monoclinic magnesium tantalum nitride (Mg₂TaN₃) in C2/m, No. 12, N-site vacancy, on the 8j site with fractional coordinates 0.25, 0.17, 0.27 | r²SCAN with HSE06 band edges (remark: further charges may be stable) | emission width at 300 K (hole capture at charge +2): 0.48 eV
PbB4O7 in Pmn21, interstitial B | r²SCAN with HSE06 band edges (remark: further charges may be stable) | emission width at 300 K (hole capture at charge +2): 0.87 eV